r²SCAN+rVV10 and r²SCAN run on Cd2SnSiAs4 (I-4) finished: largest thickness-shear coupling k² = 0.4 %, thin-film piezo coefficient e31f (max.) = 0.15 C/m², energy-harvesting figure of merit FOM_max = 0.2 GPa
r²SCAN run on hexagonal Sr7H12Br2 (P-6) finished: largest thickness-shear coupling k² = 0.6 %, thin-film piezo coefficient e31f (max.) = 0.15 C/m², energy-harvesting figure of merit FOM_max = 0.27 GPa
r²SCAN run on triclinic GaPSeS3 (P1) finished: largest thickness-shear coupling k² = 0.8 %, thin-film piezo coefficient e31f (max.) = 0.16 C/m², energy-harvesting figure of merit FOM_max = 0.32 GPa
r²SCAN run on Ru2SeS3 (P21) finished: largest thickness-shear coupling k² = 0.0 %, thin-film piezo coefficient e31f (max.) = 0.09 C/m², energy-harvesting figure of merit FOM_max = 0.05 GPa
r²SCAN+U and HSE06 run on tetragonal MnCrAsO6 (P42nm) finished: largest thickness-shear coupling k² = 0.1 %, thin-film piezo coefficient e31f (max.) = 0.20 C/m², energy-harvesting figure of merit FOM_max = 0.33 GPa
r²SCAN+rVV10 and r²SCAN run on tetragonal BaGa2Se4 (I422) finished: largest thickness-shear coupling k² = 0.3 %, thin-film piezo coefficient e31f (max.) = 0.13 C/m², energy-harvesting figure of merit FOM_max = 0.24 GPa